crystal & symmetry & method & average Bader volume per Ta atom [Å3] & average Bader volume per Fe atom [Å3] & average Bader volume per Al atom [Å3] \\
\hline
Ta6FeAl intermetallic & Pm-3, no. 200 & r2SCAN & 17.7 & 15.7 & 13.4 \\